Computed values

MnPO4 [Pnma], (110) surface, ending in O over O and P
functional: r2SCAN+U
occupied surface-state level above the bulk VBM: 1.01 eV
average surface stress (fxx + fyy)/2 (positive in tension): -1.4 N/m

triclinic Cd(H₂PO₃)₂·H₂O [No. 2], (010) face, terminated by H over O
functional: r2SCAN+rVV10
occupied surface-state level above the bulk VBM: 0.30 eV
energy separation of unfilled surface states below the conduction-band bottom: 0.18 eV
average surface stress (fxx + fyy)/2 (positive in tension): 0.6 N/m

K2Fe(SO4)F3 [Pbcn], (100) surface, ending in K over F
functional: r2SCAN+U
occupied surface-state level above the bulk VBM: 0.11 eV
average surface stress (fxx + fyy)/2 (positive in tension): 0.1 N/m

Sr2NiTeO6 [Fm-3m], (111) surface, ending in half a plane of Ni over SrO3
functional: r2SCAN+U
occupied surface-state level above the bulk VBM: 0.17 eV
average surface stress (fxx + fyy)/2 (positive in tension): -0.8 N/m

orthorhombic AsPO₄ [No. 62], (011) face, terminated by As over O
functional: r2SCAN+rVV10
occupied surface-state level above the bulk VBM: 0.49 eV
average surface stress (fxx + fyy)/2 (positive in tension): -0.7 N/m

SrCuSF [P4/nmm], (102) surface, ending in CuF over SrS
functional: r²SCAN
occupied surface-state level above the bulk VBM: 0.30 eV
energy separation of unfilled surface states below the conduction-band bottom: 0.14 eV
average surface stress (fxx + fyy)/2 (positive in tension): 1.0 N/m

monoclinic Cr(SO₄)F [No. 15], (001) face, terminated by a half-occupied layer of Cr over O
functional: r2SCAN+U
occupied surface-state level above the bulk VBM: 0.36 eV
average surface stress (fxx + fyy)/2 (positive in tension): 0.1 N/m

SrCu2(SeO3)2Cl2 [P21], (101) surface, ending in CuCl over SeO
functional: r²SCAN
occupied surface-state level above the bulk VBM: 0.12 eV
average surface stress (fxx + fyy)/2 (positive in tension): -0.2 N/m